1. K4GeBr6 (P4/mnc): r²SCAN+rVV10 average QTAIM charge of K 0.85 e, average QTAIM charge of Ge 0.95 e, average QTAIM charge of Br -0.72 e
2. Mg₆Pd₁₀Cu (P3̄1m, No. 162): DFT (r2SCAN) average QTAIM charge of Mg 1.59 e, average QTAIM charge of Pd -0.95 e, average QTAIM charge of Cu -0.03 e